r²SCAN gives TaSc4N5 (I4/m) an elastic shear modulus of 185 GPa and a Young's modulus (Y) of 443 GPa.
HSE06 gives Ga3Al2As2Sb3 (I-4m2) a calculated energy band gap of 0.95 eV.
r2SCAN with hybrid band edges predicts that the GaN/a-Mg0.5Si0.5O1.09N0.27 interface (remark: a learned potential made the glass) has a hole injection barrier of 0.343 eV.
HSE06 predicts that orthorhombic tungstia (Pbcn) has a longest W bond length in the first coordination shell of 2.110 Å.